DFT results

Q: What does r²SCAN give for InGa2P2As [Cm]?
A: The volume of the conventional unit cell (12 atoms) is 273.2 Å³.

Q: What does rev-vdW-DF2 give for AgZn8Sb16F63 [Cm]?
A: The volume of the conventional unit cell (176 atoms) is 2633 Å³ and the volume per atom is 14.96 Å³.

Q: What does r2SCAN+D3(BJ) give for GaPS2Se2 [C2]?
A: The volume of the conventional unit cell is 287.2 Å³ and the number of formula units Z is 2.

Task: estimate the PBEsol result for MnCoS [P42/mmc].
Answer: volume of the conventional unit cell 78.84 Å³ and number of atoms in the cell 6

Task: estimate the r²SCAN result for NaIn2Br3 [Immm].
Answer: volume of the conventional unit cell (12 atoms) 395.3 Å³

Q: What does r²SCAN give for Cu3Au-type Mn3Ge?
A: The volume of the conventional unit cell is 55.44 Å³ and the number of atoms in the cell is 4.

Task: estimate the r²SCAN result for Li2TiWO6 [Pc].
Answer: volume of the conventional unit cell (Z = 2) 207.4 Å³

Q: What does r²SCAN give for Heusler Co2VAl?
A: The volume of the conventional unit cell (16 atoms) is 186.7 Å³.

Task: estimate the HSE06+D3 result for Heusler Co2FeGe [Fm-3m].
Answer: volume of the conventional unit cell (Z = 4) 180.2 Å³

Q: What does MACE-MPA-0 (machine-learned potential) give for WIr2Al [Fm-3m]?
A: The volume of the conventional unit cell (16 atoms) is 237.2 Å³.

Task: estimate the PBEsol result for LiPdH [P4/mmm].
Answer: volume of the conventional unit cell 29.82 Å³ and number of formula units Z 1

Q: What does r²SCAN give for ScSb2Se3SBr [Cm]?
A: The volume of the conventional unit cell is 430.2 Å³, the number of atoms in the cell is 16 and the volume per atom is 26.89 Å³.